InSc2 (P63/mmc) | r2SCAN | enthalpy of formation: -0.48 eV atom⁻¹
VBeNaS3 (Cmcm) | r2SCAN | enthalpy of formation: -1.23 eV atom⁻¹
Ti2CN (Cmc21) | r2SCAN | enthalpy of formation: -0.95 eV atom⁻¹
KCaBe2B2O6F (P-31c) | r2SCAN | enthalpy of formation: -2.97 eV atom⁻¹